DFT results

Crystal & Space group & Theory & Result \\
\hline
BaSrLaNbO$_6$ & P222, #16 & r2SCAN & b-axis electron effective mass 0.66 m_e; m$_e$*[100] 0.70 m_e; m$_e$*[001] 14 m_e \\
Rb2Sr2IrO6 & C2/m & r2SCAN & m$_e$*[100] 2.2 m_e \\